First-principles data

Task: estimate the r²SCAN+SOC result for CrO$_6$Ra$_2$Ta (Fm-3m).
Answer: Cr orbital magnetic moment (spin quantization axis along c) -0.035 μ_B and m$_{orb}$(Cr) for M ∥ a -0.035 μ_B

Task: estimate the r²SCAN result for Co$_2$Ir$_3$Ni (P-62m).
Answer: B$_0$ 288 GPa

Q: What does MACE-MPA-0 (machine-learned potential) give for AlAu$_2$GaZr$_2$ (P-6m2)?
A: The G$_{Hill}$ is 61.71 GPa, the Young's modulus (Voigt–Reuss–Hill average) is 158.8 GPa, the c$_{11}$ is 236.6 GPa, the c$_{12}$ is 102.8 GPa, the c$_{13}$ is 85.89 GPa and the c$_{33}$ is 140.4 GPa.

Q: What does r²SCAN give for AgCuCdSnS4 (I-4) (temperature: 300)?
A: The largest eigenvalue of κ$_{lat}$ (r2SCAN, phonon BTE, T = 300 K) is 2.17 W/(m·K), the Tr(κ$_L$)/3 of the isotopically pure material at room temperature (BTE, r2SCAN functional) is 2.09 W/(m·K), the four-phonon (4ph) share of scattering among the phonons responsible for heat transport at room temperature from the Peierls–Boltzmann equation in r2SCAN is 29.1 %, the phonon mean free path at 50% cumulative lattice thermal conductivity at room temperature (BTE, r2SCAN) is 57.3 nm, the r2SCAN-BTE κ$_l$ ∥ a at room temperature is 2.17 W/(m·K) and the component of the lattice thermal conductivity tensor along b at room temperature (DFT-r2SCAN, BTE) is 2.17 W/(m·K).

Q: What does r²SCAN+rVV10 with HSE06 band edges give for a vanadium-on-La substitution in GeI$_2$La$_2$ (R-3m) (remark: further charges may be stable)?
A: The (2+/+) defect level above the top of the valence band is 0.19 eV, the (2+/+) defect level below the bottom of the conduction band is 0.51 eV, the (+/0) defect level above the top of the valence band is 0.36 eV, the (+/0) defect level below the bottom of the conduction band is 0.34 eV, the (0/−) defect level above the top of the valence band is 0.45 eV and the (0/−) defect level below the bottom of the conduction band is 0.25 eV.

Q: What does r²SCAN give for ZrTi5V2Mn4C2 (I-4m2)?
A: The max. atomic moment is 3.00 μ_B, the magnetisation μ$_{0M}$ is 0.27 T and the absolute spin polarisation at the Fermi level is 33 %.

Q: What does r²SCAN give for GaGe$_{11}$Mn$_{12}$Sc$_2$ (P-6m2)?
A: The partial DOS of Sc 3d states at E$_F$ per eV and Sc atom is 0.37, the partial DOS of Mn 3d states at E$_F$ per eV and Mn atom is 0.44, the partial DOS of Ga 4s states at E$_F$ per eV and Ga atom is 0.007, the partial DOS of Ga 4p states at E$_F$ per eV and Ga atom is 0.16, the partial DOS of Ge 4s states at E$_F$ per eV and Ge atom is 0.010 and the partial DOS of Ge 4p states at E$_F$ per eV and Ge atom is 0.12.

Q: What does r²SCAN give for N$_4$Nb$_2$Sm (Pnma) (remark: 4f moments left out)?
A: The total magnetic moment per atom is 0.00 μB/atom.